Calculated properties

compound; space group; functional; long-wavelength refractive index (mean over directions); birefringence (extraordinary less ordinary index)
Al2CaSe4; I422, No. 97; PBEsol; 2.532; 0.209